Computed values

NH₄Ga(NH₃)F₄ (C2/m) by r2SCAN+rVV10 -> Ga 4s PDOS per atom integrated over occupied states 0.5, centroid of the occupied Ga 4s PDOS (E_VBM = 0) -5.19 eV, Ga 4p PDOS per atom integrated over occupied states 0.6, centroid of the occupied Ga 4p PDOS (E_VBM = 0) -3.03 eV, N 2p PDOS per atom integrated over occupied states 4.3, centroid of the occupied N 2p PDOS (E_VBM = 0) -5.11 eV
Hg₄SeS₃(100) slab (P-43m) by r2SCAN -> surface formation energy 0.2 J m-2
X1-Ho₂SiO₅ by r2SCAN -> electron effective mass m_n* (density of states) 0.65 mₑ, effective density of states at the conduction band edge at 300 K 1.3e+19 per cm³, energy offset of the second conduction band from the first 0.32 eV
intermetallic ZrIr₂Cu (P4/mmm) by mBEEF -> electronic DOS in a window of about ±0.4 eV centered on the Fermi energy 0.684 states/eV per atom
intermetallic CrPt₉Ag₂ (P4/mmm), spins alternating (001) planes by r2SCAN -> net magnetization 0.0 μB per atom
DyPS₄ (I4₁/acd) by r2SCAN -> shear modulus of elasticity 25.6 GPa, Young modulus 64.7 GPa, Poisson's ratio ν 0.26, mass density 3.90 g/cm3, inverse volume compressibility 45.2 GPa, universal anisotropy factor A_U 0.25
intermetallic La₆PtIn₂ (P-62m) by r2SCAN -> distance between the nearest lanthanum and platinum atoms 2.98 angstrom, distance between the nearest lanthanum and indium atoms 3.44 angstrom
manganese tantalum oxide (Mn₃Ta₂O₈) (C2/c) by r2SCAN+U -> theoretical minimum direct band gap 3.27 eV
SnAs₄S₇ (P2₁/m) by HSE06 -> theoretical VBM–CBM gap 0.5 eV
intermetallic TiW₂Sn (Ama2) by PBEsol -> lowest zone-center optical phonon frequency (negative if imaginary) 81.53 cm⁻¹
indium gallium aluminum phosphide (In₃Ga₂AlP₆) (C222), on the lattice of In3Ga2AlAs6 by r2SCANh -> theoretical VBM–CBM gap 1.4 eV
gadolinium yttrium oxide (GdY₃O₆) (C2) by r2SCAN -> second-order elastic constant C44 72.2 GPa, second-order elastic constant C55 53.5 GPa, second-order elastic constant C66 72.3 GPa, second-order elastic constant C15 0.3 GPa, second-order elastic constant C25 0.1 GPa, second-order elastic constant C35 0.4 GPa
AsP (R-3m), at 600 K by r2SCAN+rVV10 -> third-order force as a percentage of the second-order force for classical thermal displacements 24, Γ_4ph as a percentage of Γ_total for heat-carrying phonons 25, tunnelling contribution as a percentage of thermal conductivity 1
Sm2Co(SO4)2(TeO3)2 (P-1) by r2SCAN+U -> effective density of states at the valence band edge at 300 K 4.8e+20 per cm³, splitting between the top valence band and the next same-spin band 0.06 eV, separation of the valence-band edges of the two spin channels 0.07 eV
K₃Mn₂Cl₂F₅ (I4/mmm) by r2SCAN+U shifted to the HSE06 gap -> ordinary refractive index at 589 nm 1.55, refractive index n_c at 589 nm 1.58
magnesium arsenide (MgAs₂) (Pna2₁) by r2SCAN -> low-frequency dielectric constant 9
alpha-Cu₂P₂O₇ by r2SCAN -> CBM effective mass 10.00 mₑ
lanthanum hafnium boride (LaHfB₄) (P6/mmm) by r2SCAN -> DOS at E_F 0.30 per eV per atom
lithium lanthanum palladium boride (LiLaPd₆B) (P4₂/mmc) by r2SCAN -> average volume per atom 16 Å³/atom
calcium manganese rhodium oxide (Ca₂MnRhO₆) (P2₁/m), at 300 K by r2SCAN+U -> median heat-carrier MFP 31 nm, median velocity of the phonons responsible for heat conduction 3.8 km s⁻¹, median relaxation time τ of the heat carriers 6.6 ps
intermetallic Ca₂MgAu₄Ga₃ (P-4m2) by PBEsol -> electronic DOS in a window of about ±0.2 eV centered on the Fermi energy 0.442 states/eV per atom
Zr₀.₄₈₆Po₀.₅₁₄O₂ (Fm-3m), disordered solid solution by r2SCAN (remark: The cell didn't keep the structure that is given, since its atoms moved up to 0.9 Å from their sites, so its values are those of a distorted form) -> avg. interatomic distance for bonded Zr–O pairs 2.31 angstrom, avg. interatomic distance for bonded Po–O pairs 2.43 angstrom
cesium manganese scandium fluoride (Cs₂Mn₃ScF₁₂) (R-3m) by r2SCAN+U -> local magnetic moment on Mn 3.95 Bohr magnetons
strontium cobalt tantalum oxide (Sr₂CoTaO₆) (Fm-3m), Ta-on-Co antisite defect by r2SCAN with HSE06 band edges (remark: further charges may be stable) -> number of unpaired electrons in the +2 charge state 0.00, number of unpaired electrons in the +1 charge state 1
SmOF (R-3m), Mg on Sm's site by r2SCAN with HSE06 band edges (remark: further charges may be stable; 4f levels left out) -> E(0/−) - E_VBM 1.42 eV, E_CBM - E(0/−) 4.82 eV
calcium germanide (Ca₂Ge) (Pnma), Ca vacancy, site 4c at 0.02 0.25 0.18 by HSE06 -> E(0/−) - E_VBM 0.00 eV, E_CBM - E(0/−) 0.74 eV, E(−/2−) - E_VBM 0.04 eV, E_CBM - E(−/2−) 0.70 eV
Zn₁₆Ga₈PO₁₆N₇ (Pm), gap: own, wavelength: 589, thickness: 500 by r2SCAN -> theoretical energy of the absorption threshold above the fundamental gap 0.10 eV, theoretical Kane energy at the minimum direct band gap 0.57 eV, n(589 nm) 2.21, Δn(589 nm) 0.046
orthorhombic BaAu₂P₄(001) grown on trigonal Pr₂O₂Se(0001) by r2SCAN+rVV10 -> shortest distance across the interface 1.67 angstrom
Nb(110) on ZrO2(001) (baddeleyite structure) by r2SCAN+rVV10 -> equilibrium interfacial distance d_0 1.42 angstrom
strontium niobium oxide (Sr₆Nb₂O₁₁) (P1) by r2SCAN -> effective mass of holes at 4° to the b-axis 3.9 mₑ, m* of holes at 7° from the normal to (100) 9.7 mₑ
GaCl3 (R-3) by TASK -> theoretical energy difference ΔE_g between the smallest direct and fundamental band gaps in TASK 0.10 eV
ScNbCo2Bi2 (Pmn21), at 300 K by r2SCAN -> phonon frequency below which 50% of the heat is carried for a grain size of 100 nm 71 cm⁻¹, phonon frequency below which 90% of the heat is carried for a grain size of 100 nm 111 cm⁻¹